DFT results

Q: What does PET-OMAD-S (machine-learned potential) give for Co2Ti3Ta (Fmm2, #42)?
A: The average volume per atom is 14.4 Å^3/atom.

Q: What does DFT (r2SCAN) give for Ga4CdAs4S (R3m, #160)?
A: The bulk-to-shear modulus ratio is 1.75, the P-wave velocity V_P is 4.87 km s⁻¹, the sound velocity v_T (shear mode) is 2.77 km s⁻¹, the mean sound velocity v_m is 3.08 km s⁻¹, the T_Debye is 322 K and the minimum lattice contribution to the thermal conductivity is 0.71 W m⁻¹ K⁻¹.

Q: What does DFT (r2SCAN) give for ZrSc2N3 (Immm, #71)?
A: The transparency bandwidth above the lowest plasmon energy is 0.62 eV, the width of the spectral range with hyperbolic behavior is 0.00 eV, the chroma C* is 58, the L* is 37, the a* value is 54 and the CIE 1976 colour parameter b* is -21.

Q: What does DFT (PBEsol) give for Zn3Hg3S4Se2 (P3m1, #156) (ε_[11-20] = -1.5%, uniaxial)?
A: The energy relative to the unstrained structure is 0.974 meV/atom and the σ_uniaxial (tensile > 0) is -0.807 GPa.

Task: estimate the r²SCAN+SOC result for p-type carriers in barium yttrium tantalate (Ba2YTaO6) (I4/m, #87).
Answer: thermoelectric power at 600 K and a carrier density of 1e+18 cm⁻³ 837 μV/K, thermoelectric power at 600 K and a carrier density of 1e+19 cm⁻³ 638 μV/K, thermoelectric power at 600 K and a carrier density of 1e+20 cm⁻³ 440 μV/K and thermoelectric power at 600 K and a carrier density of 1e+21 cm⁻³ 242 μV/K

Q: What does r²SCAN+rVV10 give for Y5BTe2 (Pbam, #55)?
A: The bandgap calculated with spin–orbit coupling (SOC) is 0.00 eV.

Q: What does r²SCAN with HSE06 band edges give for LaCu2 on Ge(110) (remark: this method failed its lab check)?
A: The n-SBH is 0.56 eV and the p-SBH is 0.09 eV.

Task: estimate the DFT (r2SCAN) result for the Mössbauer signal from 193Ir nuclei in Ga12Ir6Ca (R-3m, #166).
Answer: δ(Ir) relative to metallic Ir -0.11 mm/s

Task: estimate the r²SCAN+rVV10 shifted to the HSE06 gap result for Cd4TeSeS2 (I-42m).
Answer: calculated absorption threshold measured from the band-gap energy 0.04 eV, absorption threshold for vertical transitions at α = 10 μm⁻¹ 3.13 eV, direct optical absorption coefficient α at λ = 589 nm 5.0 per μm and ideal solar cell efficiency for a 0.5 μm thick absorber with direct absorption only 28.7 %

Task: estimate the Boltzmann transport at a constant relaxation time (r²SCAN's bands fitted to HSE06's, with spin-orbit coupling) result for HfMoTe2Se2 (P-3m1) (temperature: 300, bands: hse06).
Answer: undoped Seebeck coefficient at 300 K -140 μV/K

Q: What does DFT (r2SCAN) give for HfSr6O8 (Fm-3m, #225) (300 K)?
A: The percentage ratio of third-order to harmonic forces under classical thermal sampling is 16, the four-phonon share of heat-carrying phonon scattering in per cent is 5 and the off-diagonal contribution to lattice thermal conductivity in percent is 7.

Q: What does DFT (PBEsol) give for InZrLiCa (F-43m, #216)?
A: The density of states within about 0.2 eV of the Fermi energy is 0.819 states/eV per atom, the Fermi velocity averaged over the Fermi surface is 2.200 10⁵ m/s, the isotropic shear modulus μ (Hill approximation) is 32.17 GPa, the E_Hill is 80.33 GPa, the elastic stiffness constant C11 is 79.35 GPa and the elastic stiffness constant C12 is 40.14 GPa.

Q: What does DFT (PBEsol) give for a neutral Ga vacancy (V_Ga) (site 3 of 3) in Ga4Zn3AuY2 (P-4m2, #115) (30-atom simulation cell, with respect to the elemental phases)?
A: The E_f is 1.07 eV.

Task: estimate the DFT (r2SCAN) result for PtAsO4 (I41md, #109).
Answer: ε_2^inter(3 eV) 3.1 and ε_2^inter(5 eV) 5.1

Task: estimate the DFT (r2SCAN) result for Ru2CaAsP (I4mm, #107).
Answer: NN Ru–P separation 2.31 angstrom, NN Ru–As separation 2.43 angstrom and NN Ca–As separation 3.19 angstrom

Q: What does HSE06+D3 give for ZrTiBr8 (P2) (on the lattice of HfZrBr8)?
A: The lowest zone-center optical phonon frequency (negative if imaginary) is 20.65 1/cm.

Task: estimate the DFT (r2SCAN) result for Na6O5PBr (F-43m, #216).
Answer: NN P–O separation 1.55 angstrom, NN Na–O separation 2.21 angstrom and NN Na–Br separation 3.32 angstrom

Q: What does HISS give for Cd2Ca3Ba5 (P1, #1)?
A: The average volume per atom is 48.9 Å^3/atom.

Task: estimate the hybrid DFT (HSE06) result for a sulfur–molybdenum divacancy (V_S–V_Mo) in molybdenite (molybdenum disulfide) (P63/mmc, #194) (remark: a lower state of v_Mo–v_S(-1) may be missing).
Answer: pair binding energy for E_F = E_v + E_g/2 (positive if bound) 2.24 eV

Task: estimate the DFT (r2SCAN) result for Ga11InAg (C2/m, #12).
Answer: absorption cross section per particle volume (C_abs/V) for a small sphere immersed in water, 400 to 700 nm 4.2 μm²/μm³ and absorption cross section per particle volume (C_abs/V) for a small sphere immersed in water, 700 to 1350 nm 1.2 μm²/μm³

Task: estimate the PBEsol+DMFT result for YNiB2 (Amm2) (+0.75% uniaxial strain along [100]).
Answer: largest persistent d-electron local moment in the paramagnet 0.070 μB, instantaneous d-shell moment (maximum over sites) 1.072 μB and effective mass enhancement 1.098

Task: estimate the DFT (r2SCAN) result for AlGaOs3Ge3 (P-4, #81).
Answer: density ρ 12.29 g/cm³, E_hull (compound itself excluded from the hull) 39 meV/atom and cohesive energy 5.47 eV/atom

Task: estimate the Boltzmann equation in the hybrid HSE06, with Ca's mass set to 7 result for Ca3Li4Si2N6 (C2/m, #12) (temperature: 300, mass of: Ca, mass: 7.0).
Answer: relative coherence contribution to the lattice thermal conductivity at 300 K (BTE, HSE06, mass of one element modified) 10.39 %, 4ph share of the total scattering rate of heat-carrying phonons at 300 K (HSE06 phonon BTE, mass substitution on one element) 9.9 %, 50% heat accumulation mean free path Λ_50 at 300 K from the Boltzmann transport equation (HSE06, mass substitution on one element) 23.8 nm, a-axis phonon thermal conductivity κ_ph at T = 300 K from HSE06 Boltzmann transport with one element's mass artificially changed 7.09 W m⁻¹ K⁻¹, κ_L along b at 300 K (BTE, HSE06, one element's mass modified) 6.80 W m⁻¹ K⁻¹ and κ_ph parallel to c at 300 K from the Peierls–Boltzmann equation at the HSE06 level, with one element assigned a different mass 6.77 W m⁻¹ K⁻¹

Q: What does DFT (r2SCAN) give for Cu2Sr2S3 (C2/m, #12)?
A: The main component V_zz of the EFG tensor at Sr is 6.22 ×10²¹ V/m², the quadrupole asymmetry parameter for strontium is 0.06, the absolute value of eQV_zz/h at the strontium nucleus is 45.9 MHz, the position of the highest-frequency peak in the strontium NQR spectrum is 7.64 MHz, the main component V_zz of the EFG tensor at Cu is 2.33 ×10²¹ V/m² and the quadrupole asymmetry parameter for copper is 0.02.